First-principles data

crystal, space group, functional, remark, heat of formation [eV atom⁻¹]
TiRu₆Al₅, "Cmmm, No. 65", r2SCAN meta-GGA, -, -0.76
Ag₂Mg₃Cl₈, "C2/m, No. 12", r2SCAN meta-GGA, -, -1.68
In₂AlP₃, "I4̄m2, No. 119", r2SCAN+rVV10, -, -0.46
Ba₃Pd₂Ag₇, "R3̄m, No. 166", PET-MAD-S 1.6 (machine-learned potential), -, -0.27
LaNi₃Al₂, "P6/mmm, No. 191", r2SCAN meta-GGA, -, -0.51
Hf₂Ti₃Ir, "P6₃/mmc, No. 194", r2SCAN meta-GGA, -, -0.45
SrAg₂Pd, "Cmcm, No. 63", r2SCAN meta-GGA, -, -0.33
ScSn, "Cmcm, No. 63", r2SCAN meta-GGA, -, -0.66
Cs₃(HPO₄)(H₂PO₄), "Cm, No. 8", r2SCAN meta-GGA, -, -2.09
TaNi₂Cu, "P4/mmm, No. 123", DFT-LDA, doubtful: it includes the strain energy of another functional's geometry, -0.11
tetragonal lithium lutetium fluoride, -, r2SCAN meta-GGA, -, -4.01
Au₃In₂, "R3̄m, No. 166", rSCAN, doubtful: it includes the strain energy of another functional's geometry, -0.14
Ba₃IrO₆, "P4/mnc, No. 128", r2SCAN meta-GGA, -, -2.21
Sc2BiS4, C2/m, r2SCAN meta-GGA, -, -1.57
CsK₂Cu₃P₂, "R3̄m, No. 166", r2SCAN+rVV10, -, -0.42
Hf₃NbC₄, "R3̄m, No. 166", r2SCAN meta-GGA, -, -0.99